DFT results

DFT (r2SCAN) gives Pr2NiO4 [Cmce] an AFM transition temperature T_N with 4f local moments omitted of 239 K, a mean-field transition temperature T_MF without 4f moments of 539 K and a Weiss constant θ without 4f-electron moments of -495 K.